Simulation summary

When AlNiSi (R-3m) is calculated with r2SCAN, the ρλ along the worst axis is 12.3 ×10⁻¹⁶ Ω m².

We ran r2SCAN+rVV10 with HSE06 band edges on Tb on Ba's site in BaTb2S4 (Pnma) (in the growth that favours it most) and found that its E_f(q = +1, EF = E_VBM) is -1.65 eV and its E_f(q = 0, EF = E_VBM) is 0.90 eV.